DFT (r2SCAN) run on BaRuO₄ [P2₁/c, no. 14] finished: highest mode slope = 4.8 cm-1/GPa, highest mode Gruneisen parameter = 0.27, least Gruneisen parameter of modes from 50 cm-1 = -1.7, bulk modulus = 48 GPa
DFT (r2SCAN) run on Na₅PaS₅ [C2/m, no. 12] finished: rms displacement along one axis at 0 K (Na) = 0.072 Å, rms displacement along one axis at 0 K (Pa) = 0.031 Å, rms displacement along one axis at 0 K (S) = 0.056 Å
hybrid DFT (HSE06) run on Fr₂MoOCl₅ [I4mm, no. 107] finished: theoretical band gap = 2.92 eV
r2SCAN+U+rVV10 run on Li₂Mn(SO₄)₂·2H₂O [P2₁/c, no. 14] finished: volume = 9.9 Å³/atom
r2SCAN+rVV10 run on CaS(100)/orthorhombic SrZrO₃(010) finished: work of separation = 1.69 J/m², shortest distance across = 2.43 Å, interface dipole = 0.527 eV
r2SCAN+rVV10 run on RbTl₂F₃ [Pmc2₁, no. 26] finished: layer electron affinity = 2.12 eV, layer thickness between outermost nuclei = 8.26 Å, layer spacing in the crystal = 10.36 Å, shortest contact between layers = 3.76 Å
DFT-LDA run on RuO₂ [Pa3̄, no. 205] finished: density of states within about 0.4 eV of the Fermi level = 0.550 states/eV per atom
DFT (r2SCAN) run on La₂Rh₂Ge [C2/c, no. 15] finished: electrons per atom (filled shells, La 5d) = 2.1, band centre from the Fermi level (filled shells, La 5d) = -2.45 eV, electrons per atom (filled shells, La 4f) = 0.2, band centre from the Fermi level (filled shells, La 4f) = -1.91 eV, electrons per atom (filled shells, Rh 4d) = 8.3, band centre from the Fermi level (filled shells, Rh 4d) = -2.49 eV
r2SCAN+D4 run on Po₂TeSe₆ [C2/m, no. 12] finished: net magnetic moment = 0.00 μB/atom
PBEsol+DMFT run on MoPt₂ [Cmmm, no. 65] finished: largest lasting moment of a d shell in the paramagnet = 0.108 μB, largest instantaneous moment of a d shell = 1.804 μB, mass enhancement of the quasiparticles = 1.051
DFT (r2SCAN) run on Zr₄Ge₂CN [P3̄m1, no. 164] finished: field gradient Vzz (Ge) = -20.0 ×10²¹ V/m², field gradient's asymmetry (Ge) = 0.00, quadrupole coupling size (Ge) = 95.0 MHz, highest NQR line (Ge) = 15.8 MHz, field gradient Vzz (C) = 0.16 ×10²¹ V/m², field gradient's asymmetry (C) = 0.00
DFT (r2SCAN) run on TiTaB [Cmcm, no. 63] finished: magnetisation = 0.27 T, spin polarisation at Fermi level = 8 %
r2SCAN+DMFT at 600 K with a fixed double counting run on TiMn₂GeC [Cmcm, no. 63], double counting: fixed, bands: r2scan, kelvin: 600 finished: magnetic ions' share of the states at the poorer edge of the gap by DMFT, taken as 0 if there is no gap or a wide band sets it = 0.00 %
r2SCAN+rVV10 with HSE06 band edges run on orthorhombic Bi₃B₅O₁₂ [Pnma, #62], cerium at the bismuth position, position 8d, fractional coordinates 0.01, 0.51, 0.6, growth limit with the lowest E_form for this defect finished: formation energy with Fermi level in mid gap = 0.75 eV
Boltzmann equation in the hybrid HSE06+D3 run on Ge₃As₂P [C2/m, no. 12], temperature: 300 (remark: relaxed again to an a axis 9% shorter than its try's) finished: mean lattice thermal conductivity at 300 K by the Boltzmann equation in HSE06 = 15.29 W/(m K), lattice thermal conductivity in its worst direction at 300 K by the Boltzmann equation in HSE06 = 3.92 W/(m K), ratio of the best direction's lattice thermal conductivity to the worst's at 300 K by the Boltzmann equation in HSE06 = 7.25, mean width of the phonons, as a share of their frequency, at 300 K by the Boltzmann equation in HSE06 = 0.38 %, share of the lattice thermal conductivity that is tunnelling between modes at 300 K by the Boltzmann equation in HSE06 = 0.35 %
DFT (r2SCAN) run on Sr₂ScAlO₅ [Cmc2₁, no. 36], at 300 K finished: lattice thermal conductivity (a) = 8.7 W/(m K), lattice thermal conductivity (b) = 3.0 W/(m K), lattice thermal conductivity (c) = 3.1 W/(m K)
DFT (r2SCAN) run on Pt2Cu [Pnma] finished: field gradient Vzz (Cu) = -1.53 ×10²¹ V/m², field gradient's asymmetry (Cu) = 0.55, quadrupole coupling size (Cu) = 8.16 MHz, highest NQR line (Cu) = 4.28 MHz
hybrid DFT (HSE06) run on Nb(O₂)F₅ [Imm2, no. 44] finished: sizes of the largest moments within atomic spheres (O) = 0.57 μB
DFT (r2SCAN) run on Pd9Ga2Sn [P4/mmm] finished: permittivity at 633 nm (ε1) = -6.6, permittivity at 633 nm (ε2) = 37
DFT (r2SCAN) run on NaAcW₂O₈ [I4̄, no. 82] finished: energy above hull = 0.0 meV/atom, cohesive energy = 6.36 eV/atom, density = 7.05 g/cm³, formation energy with spin-orbit coupling = -2.749 eV/atom
r2SCAN+D3(BJ)-ATM run on Ca₂NI [P6₃/mmc, no. 194], +2% biaxial strain in the (10-10) plane finished: lowest optical phonon at the zone centre (negative if imaginary) = 49.37 cm⁻¹, mean electronic relative permittivity = 5.128, long-wavelength refractive index (mean over directions) = 2.264
r2SCAN+U+rVV10 run on Cs₂KCoCl₆ [Immm, no. 71] (remark: without LO-TO splitting) finished: highest zone-center phonon frequency = 299 cm-1
DFT (r2SCAN) run on Cr₃Tc₂C₄(101̄1) surface [P6₃/mmc, no. 194], no spin finished: work function = 4.90 eV
r2SCAN with HSE06 band edges run on Hf7ZrO16 [P-1], Zr vacancy (remark: further charges may be stable) finished: zero phonon line (electron capture at charge -3) = 3.59 eV, relaxation energy (electron capture at charge -3) = 1.51 eV, mean phonon energy (electron capture at charge -3) = 56 meV, lower bound on the Huang Rhys factor (electron capture at charge -3) = 26.8, classical barrier to nonradiative capture (electron capture at charge -3) = 0.72 eV, emission peak if radiative (electron capture at charge -3) = 2.08 eV